Q: What does DFT (r2SCAN) give for Hf4Ir2Cu3 [P-3m1]?
A: The electronic density of states at the Fermi level N(E_F) is 0.53 per eV per atom.

Q: What does r2SCAN+rVV10 give for rhombohedral TlBiS2(10-14) with a cubic PbSe(110) overlayer?
A: The work of separation (WoS) is 0.50 J m⁻², the shortest distance across the interface is 2.88 Å and the interface dipole barrier is 0.22 eV.

Task: estimate the DFT (r2SCAN) result for LaIrIn4 [Pmma].
Answer: 5d-projected local density of states at the Fermi level per eV per lanthanum atom 0.52, 4f-projected local density of states at the Fermi level per eV per lanthanum atom 0.10, 5d-projected local density of states at the Fermi level per eV per iridium atom 0.21, 5s-projected local density of states at the Fermi level per eV per indium atom 0.053 and 5p-projected local density of states at the Fermi level per eV per indium atom 0.11

Q: What does DFT (r2SCAN) give for B2 ScAg [Pm-3m]?
A: The bare plasma frequency ω_pl is 5.35 eV, the √⟨v_F²⟩ is 5.65 ×10⁵ m/s and the ρ_0 × λ is 9.99 ×10⁻¹⁶ Ω m².

Q: What does DFT (r2SCAN) give for AlBO3 [P-62c]?
A: The ρ_calc is 3.39 g/cc, the energy relative to the most stable decomposition products is 28 meV per atom and the cohesive energy is 6.57 eV atom⁻¹.

Task: estimate the DFT (r2SCAN) result for RuNb2O6 [P2_1].
Answer: magnetic moment per atom 0.00 μB/atom

Q: What does hybrid DFT (HSE06) give for Si on N's site in amorphous Si3N4 (mean over sites) (remark: this method failed its lab check in oxides; a learned potential made the glass)?
A: The charge-state transition level (2+/1+) referenced to the VBM is 0.53 eV, the charge-state transition level (2+/1+) under the CBM is 3.68 eV, the charge-state transition level (1+/0) referenced to the VBM is 2.36 eV, the charge-state transition level (1+/0) under the CBM is 1.85 eV, the charge-state transition level (0/1-) referenced to the VBM is 2.06 eV and the charge-state transition level (0/1-) under the CBM is 2.15 eV.

Task: estimate the r2SCAN+U and HSE06 result for Mg2Co3O8 [P6_3mc].
Answer: total (electronic + ionic) dielectric constant 11.6

Q: What does HSE12 give for TiMn2Se6 [P-3m1] (at 4 GPa)?
A: The magnetic moment per atom is 0.67 μB/atom.

Task: estimate the r2SCAN+rVV10 result for Y2I3 [C2/m].
Answer: first-neighbor distance r(Y–I) 3.02 Å

Task: estimate the DFT (r2SCAN) result for Ir2ZnSi [Fm-3m].
Answer: DOS at E_F with SOC 0.31 per eV per atom and cohesive energy per atom with spin-orbit coupling (SOC) 5.14 eV atom⁻¹

Task: estimate the DFT (r2SCAN) result for Mn3Ni2 [P4/mmm] (evaluated at temperature T = 600 K).
Answer: 100 × F_cubic/F_harmonic at classical thermal displacements 21, 4ph percentage of the scattering rate of heat-carrying modes 15 and coherences' conductivity κ_C as a percentage of total lattice thermal conductivity 8